Compound & Method & Result \\
\hline
F-43m SiC(110) on I-42d CuAlTe2(110) & r²SCAN+rVV10 with HSE06 band edges & VBM of SiC relative to CuAlTe$_2$ -0.841 eV; CBM of SiC relative to CuAlTe$_2$ -0.728 eV \\
Pnma CaH2(100) on I-42d CdSnP2(110) & r²SCAN+rVV10 with HSE06 band edges & VBM of CaH$_2$ relative to CdSnP$_2$ -1.45 eV; CBM of CaH$_2$ relative to CdSnP$_2$ 1.48 eV \\